* ordered In0.75Ga0.25N (P-43m, #215): GFN1-xTB (tight binding) cell volume V (8 atoms) 128.5 Å³
* Co2NbRu (P4/mmm, #123): PBE cell volume V (4 atoms) 51.85 Å³, volume per atom 12.96 Å³